## MAX-phase Ti2AlN
r2SCAN meta-GGA results
unit-cell volume (8 atoms): 104.5 Å³